Simulation summary

Formula & Space group & System & Theory & Remark & Result \\
\hline
Hf2CoSn3 & Cmmm & - & SevenNet-0 (machine-learned potential) & - & incompressibility 100 GPa \\
HfCr2Al4 & I4/mmm & - & DFT-r2SCAN & - & spectral position of the reflectivity minimum 520 nm; R$_{min}$ at the reflectivity dip 45 % \\
Sb$_3$GaS$_4$Te$_2$ & Cm & - & DFT-HSE06 & - & theoretical band-gap energy 0.00 eV \\
BiAgSCl$_2$ & Cmcm & N on the S site & DFT-HSE06 & - & (0/-) defect level above the top of the valence band 0.41 eV; (0/-) defect level below the bottom of the conduction band 1.55 eV \\
Ti3Ni4Si4 & Immm & - & DFT-r2SCAN & - & magnetic moment per atom 0.00 μB per atom \\
AuIrMn$_2$ & P4/mmm & - & DFT-r2SCAN & - & E$_f$ -0.42 eV/atom \\
A-site-ordered spinel Cr$_4$GaCuS$_8$ & - & - & r2SCAN + spin-orbit coupling & - & magnetocrystalline anisotropy constant -0.049 MJ/m³; magnetocrystalline anisotropy energy -0.019 meV per magnetic atom \\
In7Sb & Fm-3m & - & DFT-r2SCAN & - & zz component of the Sb electric-field-gradient tensor in its principal axis system 0.00 ×10²¹ V/m² \\
La$_6$Ge$_2$AsS$_3$ & C2/m & - & r2SCAN+rVV10 & - & DOS(E$_F$) 0.22 per eV per atom \\
IrSb$_2$ & P2$_1$/c & at T = 600 K & DFT-r2SCAN & - & median mean free path Λ of thermal energy carriers 47 nm; median v$_g$ of heat-carrying phonons 2.3 km/s; median phonon scattering time for heat-carrying modes 19 ps \\
calcium titanium oxide & P2$_1$/c & - & DFT-r2SCAN & - & gravimetric heat capacity at constant volume (298 K) 0.694 kJ/(kg K) \\
CuTc$_3$Ce$_2$ & C2/m & - & DFT-r2SCAN & - & bare Drude plasma energy 3.43 eV; minimum unscreened plasma energy over polarizations 2.71 eV; lowest-energy plasmon 12.42 eV; −ε′/ε″ (633 nm) 0.16; fraction of incident sunlight absorbed by an opaque specimen 33 %; T$_{lum}$ (film thickness 10 nm) 12 % \\
RhCa$_4$ & I4$_1$/amd & - & DFT-r2SCAN & - & shear modulus of elasticity 15.9 GPa; E 39.7 GPa; Poisson's ratio (μ) 0.25; crystal density 2.57 g/cc; bulk modulus 26.3 GPa; Ranganathan–Ostoja-Starzewski anisotropy index 0.25 \\
BiSrSbO$_6$ & P$\bar{3}$1c & - & DFT-r2SCAN & - & zz component of the O electric-field-gradient tensor in its principal axis system -9.56 ×10²¹ V/m²; (V$_{xx}$ − V$_{yy}$)/V$_{zz}$ at the O site 0.86; O NQCC (absolute value) 5.91 MHz; O NQR frequency ν$_{NQR}$ (highest line) 1.60 MHz \\
vanadium antimonide & Pnma & - & DFT-r2SCAN & - & volume per atom 20.6 Å³/atom \\
KTl2LuF6 & I4/m & - & DFT-r2SCAN & - & dE_g/dP -16.8 meV/GPa; theoretical V(dE_g/dV) 0.64 eV; theoretical V(∂E$_g$^dir/∂V) 0.30 eV; bulk modulus 38.2 GPa \\
Co$_3$ZnRb$_2$F$_{12}$ & P$\bar{1}$ & - & r2SCAN+U & - & average atomic basin volume of rubidium from Bader analysis 30.0 Å3; average atomic basin volume of zinc from Bader analysis 8.4 Å3; average atomic basin volume of cobalt from Bader analysis 7.7 Å3; average atomic basin volume of fluorine from Bader analysis 14.8 Å3 \\
In2GaAlN4 & No. 44 & +2% equibiaxial strain in (001) & GLLB-SC & - & theoretical band-gap energy 1.16 eV \\
Fe5Ir4 & I4/mmm & - & DFT-r2SCAN & - & second-order elastic constant C$_{11}$ 333 GPa; second-order elastic constant C$_{12}$ 154 GPa; second-order elastic constant C$_{13}$ 197 GPa; second-order elastic constant C$_{33}$ 304 GPa; second-order elastic constant C$_{44}$ 141 GPa; second-order elastic constant C$_{66}$ 88.7 GPa \\
Cu$_2$Bi$_2$LaO$_4$Se$_2$ & I4/mmm & - & r2SCAN+rVV10 & - & number of 5d electrons per lanthanum atom in filled states 1.1; DOS-weighted average of E − E$_F$ over occupied La 5d states -3.89 eV; number of 4f electrons per lanthanum atom in filled states 0.2; DOS-weighted average of E − E$_F$ over occupied La 4f states -2.64 eV; number of 6s electrons per bismuth atom in filled states 1.7; DOS-weighted average of E − E$_F$ over occupied Bi 6s states -9.46 eV \\
Pu$_6$P$_5$Cl & C2/m & - & DFT-r2SCAN & - & theoretical energy gap including spin-orbit interaction 0.00 eV \\
face-centered cubic Pt(100)/cubic Cu$_3$NbSe$_4$(100) & - & - & r2SCAN+rVV10 & this method failed a lab check: work of separation & W$_{sep}$ 1.61 J/m² \\
Ag3SF & R3 & holes & HSE06 + spin-orbit coupling & - & thermopower S with 1e+18 carriers/cm³ at 900 K 778 uV/K; thermopower S with 1e+19 carriers/cm³ at 900 K 582 uV/K; thermopower S with 1e+20 carriers/cm³ at 900 K 384 uV/K; thermopower S with 1e+21 carriers/cm³ at 900 K 193 uV/K \\
Ni5Pt6Ga & Immm & - & DFT-r2SCAN & - & avg. Bader charge (Ni) 0.42 e; avg. Bader charge (Pt) -0.50 e; avg. Bader charge (Ga) 0.90 e \\